Calculated properties

## C3H6KNO5 (P21/c)
r2SCAN+rVV10 shifted to the HSE06 gap results
direct absorption onset at α = 1 μm⁻¹: 6.19 eV
theoretical offset of the absorption onset above the band gap: 0.00 eV
direct absorption onset at α = 10 μm⁻¹: 6.38 eV
direct-transition absorption coefficient α(589 nm): 0.00 per μm
ideal solar cell efficiency for a 0.5 μm thick absorber with direct absorption only: 0.0 %

## tetragonal Rh<sub>2</sub>Pt<sub>9</sub>Zn (P4/mmm)
r²SCAN results
Rh 4d partial density of states at the Fermi level per eV per Rh atom: 1.91
Pt 5d partial density of states at the Fermi level per eV per Pt atom: 1.20
Zn 3d partial density of states at the Fermi level per eV per Zn atom: 0.010

## cubic LiTl<sub>2</sub>GaF<sub>6</sub> (Fm-3m)
r²SCAN results
convex hull distance ΔE<sub>hull</sub>: 10 meV atom⁻¹
E<sub>coh</sub> per atom: 4.00 eV per atom
calculated density: 7.20 g/cm3
spin-orbit-corrected formation energy per atom: -2.570 eV per atom

## monoclinic Ti<sub>2</sub>Ta<sub>2</sub>C<sub>3</sub> (C2/m)
r²SCAN results
C11: 401 GPa
C12: 116 GPa
C13: 170 GPa
C22: 454 GPa
C23: 116 GPa
C33: 483 GPa

## P3121 GeO2(10-11) on P21/c La2SiO5(100)
r2SCAN+rVV10 results
minimum distance across the interface d<sub>min</sub>: 1.75 Å

## P4mm PbTiO3(210) on P-1 Nb2Se9(001)
r2SCAN+rVV10 with HSE06 band edges results
valence band offset of PbTiO<sub>3</sub> with respect to Nb<sub>2</sub>Se<sub>9</sub>: 0.02 eV
conduction band offset of PbTiO<sub>3</sub> with respect to Nb<sub>2</sub>Se<sub>9</sub>: 1.39 eV

## tetragonal HfCoAl<sub>5</sub> (P4/mmm)
r²SCAN results
DOS at the Fermi level (SOC included): 0.30 per eV per atom
SOC-corrected cohesive energy: 4.52 eV per atom

## Li2Fe2SiO6 (C222)
HSE results
theoretical E<sub>g</sub>: 4.47 eV

## monoclinic YFO (YFeO<sub>3</sub>) (C2/m)
r2SCAN+U results
theoretical E<sub>g</sub>: 2.18 eV
observed: YFeO3 (Pnma): band gap = 2.58 eV

## (01-1)-oriented triclinic CdC<sub>12</sub>N<sub>2</sub>H<sub>10</sub>Br<sub>2</sub> surface (P-1), terminated by H over Br, from the bulk band edges
r2SCAN+rVV10 results
surface ionization potential (IP): 5.95 eV

## monoclinic Sc<sub>4</sub>SbTeSe<sub>2</sub> (P2/m)
r²SCAN results
Sc 3d partial density of states at the Fermi level per eV per Sc atom: 0.92
Sb 5s partial density of states at the Fermi level per eV per Sb atom: 0.005
Sb 5p partial density of states at the Fermi level per eV per Sb atom: 0.087
Te 5s partial density of states at the Fermi level per eV per Te atom: 0.004
Te 5p partial density of states at the Fermi level per eV per Te atom: 0.077
Se 4p partial density of states at the Fermi level per eV per Se atom: 0.040

## MnP-type NiSi (Pnma), -2% uniaxial strain along [100]
r2SCAN+rVV10 results
N(E) within ~0.2 eV of E<sub>F</sub>: 0.229 states/eV per atom
total energy per atom referenced to zero strain: 2.933 meV atom⁻¹
σ<sub>uniaxial</sub> (tensile > 0): -3.705 GPa